Computed values

SevenNet-0 (machine-learned potential) gives NaFeO2 (P2/c) a unit-cell volume (Z = 2) of 88.15 Å³. WC gives TaNb2VN4 (Pmm2) a unit cell volume (8 atoms) of 81.70 Å³. HSE06 predicts that Co4Si (I4/m) has a unit cell volume of 114.5 Å³ and a number of formula units Z of 2. r2SCAN predicts that NaSb(PO4)2 (C2/m) has a unit cell volume (Z = 2) of 308.2 Å³ and a volume per atom of 12.84 Å³. r2SCAN predicts that Mn2TcO6 (P-31m) has a unit cell volume (Z = 1) of 86.40 Å³. rigid-ion Morse (force field) gives Al2O3 (C2/m) a cell volume V (30 atoms) of 258.5 Å³. PBEsol predicts that Pd3Bi5Te (I4mm) has a unit-cell volume of 430.0 Å³ and a number of formula units Z of 2. mBEEF predicts that CsCl-type YIn has a volume of the unit cell of 53.33 Å³, a number of atoms in the cell of 2 and a volume per atom of 26.66 Å³. r2SCAN gives ZrWTi2Ge4 (I-4m2) a volume of the conventional unit cell (Z = 2) of 285.5 Å³. r2SCAN predicts that Au (I4/mmm) has a unit-cell volume (2 atoms) of 35.42 Å³ and a volume per atom of 17.71 Å³. MACE-MPA-0 (machine-learned potential) gives MgGaAsO (Pca21) a cell volume V (Z = 4) of 278.4 Å³. r2SCAN gives Y2Si9B36C (Cm) a unit cell volume of 970.6 Å³, a number of formula units Z of 2 and a volume per atom of 10.11 Å³. r2SCAN predicts that Ti7TaC8 (Fm-3m) has a unit cell volume (64 atoms) of 656.6 Å³. r2SCAN predicts that Ca2ZrSi4O12 (P2_1/m) has a volume of the unit cell of 511.9 Å³ and a number of atoms in the cell of 38. r²SCAN+rVV10 predicts that C16H16N4O3 (P-1) has a unit cell volume of 729.3 Å³ and a number of atoms in the cell of 78. r2SCAN gives XeCl2 (Ibam) a unit cell volume of 511.8 Å³ and a number of atoms in the cell of 12.